We ran r2SCAN meta-GGA on PtBi in contact with AlN(0001) and found that its γ_int is 1.91 J m⁻².
We ran r2SCAN meta-GGA on Sc in contact with ZnTe(001) and found that its γ_int is -1.19 J m⁻².
When TiNi in contact with GaP(110) is calculated with r2SCAN meta-GGA, the γ_int is -0.07 J m⁻².
We ran r2SCAN meta-GGA on VNi2Ga in contact with ZnO(000-1) and found that its γ_int is 0.42 J m⁻².
When VSn2 in contact with SiGe(110) is calculated with r2SCAN meta-GGA, the γ_int is 0.92 J m⁻².
We ran r2SCAN meta-GGA on ZrGa2 in contact with AlGaN2(10-10) and found that its γ_int is 1.34 J m⁻².
When LaC2 in contact with c-BN(110) is calculated with r2SCAN meta-GGA, the γ_int is 2.55 J m⁻².
When Ni2Ge in contact with BeTe(110) is calculated with r2SCAN meta-GGA, the γ_int is 1.11 J m⁻².
We ran r2SCAN meta-GGA on Nb on GaAs(110) and found that its γ_int is -0.18 J m⁻².
We ran r2SCAN meta-GGA on Ti5Si3 on Si(111) and found that its γ_int is 1.16 J m⁻².
We ran r2SCAN meta-GGA on YSi in contact with SiGe(110) and found that its γ_int is 0.71 J m⁻².
When LuSi in contact with Si(001), with interfacial Sb is calculated with r2SCAN meta-GGA, the γ_int is 1.13 J m⁻².